First-principles data

ordered PbSnSe$_{0.5}$Te$_{1.5}$ in #12 | r²SCAN | conventional cell volume: 515.4 Å³ | number of atoms in the cell: 16
Bi2 Ga1 Zr6 in #189 | MS1 | conventional cell volume: 203.7 Å³ | number of atoms in the cell: 9
Ti1 Zn5 in #10 | vdW-DF3-opt1 | conventional cell volume (6 atoms): 85.14 Å³
Sc2 Se1 Si1 in #141 | r²SCAN | conventional cell volume (Z = 4): 328.3 Å³ | volume per atom: 20.52 Å³
Mg1 Pb2 S3 in #156 | GGA-PBEsol | conventional cell volume: 353.9 Å³ | number of atoms in the cell: 12 | volume per atom: 29.49 Å³
Au1 Ta1 Zr1 in #129 | HSE | conventional cell volume: 115.1 Å³ | number of formula units Z: 2
hcp Li in P63/mmc | LDA | conventional cell volume (2 atoms): 38.27 Å³
Cu3 Sn2 Sr1 in #12 | r²SCAN | conventional cell volume (Z = 4): 504.0 Å³ | volume per atom: 21.00 Å³
In3SbTe2 in P-3m1 | r2SCAN+rVV10 | conventional cell volume: 173.5 Å³ | number of formula units Z: 1
Al1 Co1 Ir1 Mn1 in #216 | GGA-PBEsol | conventional cell volume (16 atoms): 198.6 Å³
CsRbSi2H4 in P1 | GGA-PBEsol | conventional cell volume (8 atoms): 192.1 Å³
SbO2(OH) in Cc | r²SCAN | conventional cell volume: 204.4 Å³ | number of atoms in the cell: 20
Ga2 O9 Sr2 Ta2 in #164 | r²SCAN | conventional cell volume (Z = 1): 187.5 Å³ | volume per atom: 12.50 Å³
B1 Gd7 O32 Ta1 V7 in #8 | HSE | conventional cell volume: 1283 Å³ | number of formula units Z: 2
Np2 Rb3 S6 V1 in #12 | r2SCAN+rVV10 | conventional cell volume (24 atoms): 627.6 Å³
In2Si2O7 in C2/m | r²SCAN | conventional cell volume: 264.7 Å³ | number of atoms in the cell: 22
Co1 Rh1 Ta4 in #124 | r²SCAN | conventional cell volume (12 atoms): 193.7 Å³
ordered Pb$_{2}$CdS$_{1.5}$Se$_{1.5}$ in #12 | MACE-MPA-0 (machine-learned potential) | conventional cell volume (24 atoms): 635.6 Å³
Be1 C2 Nb4 in #63 | r²SCAN | conventional cell volume: 367.6 Å³ | number of atoms in the cell: 28
Co1 Cu1 F7 Sc1 in #36 | r2SCAN+U | conventional cell volume (40 atoms): 569.6 Å³ | volume per atom: 14.24 Å³
Ti2NbAl in Cmcm | r²SCAN | conventional cell volume (Z = 4): 268.0 Å³
Au1 La1 Te4 Zn2 in #10 | GGA-PBEsol (remark: doubtful: the cell's symmetry or starting geometry may have kept it from a lower structure) | conventional cell volume: 209.8 Å³ | number of atoms in the cell: 8
Au2 Sc1 in #139 | GGA-PBEsol | conventional cell volume: 106.7 Å³ | number of formula units Z: 2
Ho1 Na1 O6 Ti2 in #31 | r²SCAN | conventional cell volume: 217.8 Å³ | number of formula units Z: 2
Be1 F4 Mg1 in #230 | r²SCAN | conventional cell volume: 1374 Å³ | number of formula units Z: 24
Al1 Ga2 Sb3 in #186 | r²SCAN | conventional cell volume (Z = 2): 348.6 Å³
Cd1 Hg3 S3 Te3 Zn2 in #8 | r²SCAN | conventional cell volume (Z = 2): 676.9 Å³
BaSrHfTiO6 in Pmmm | MACE-MPA-0+D3(BJ) (machine-learned potential) | conventional cell volume: 133.6 Å³ | number of formula units Z: 1
Hf1 Pd2 Pt1 in #123 | r²SCAN | conventional cell volume (4 atoms): 63.48 Å³
Ca10Pb3Bi3 in P-62m | r2SCAN+rVV10 | conventional cell volume (16 atoms): 521.3 Å³ | volume per atom: 32.58 Å³
Al2 Ir3 Sr1 in #191 | GGA-PBEsol | conventional cell volume: 104.5 Å³ | number of formula units Z: 1
ZnSnN$_{2}$ (zinc tin nitride) in #156 | LDA | conventional cell volume (4 atoms): 52.66 Å³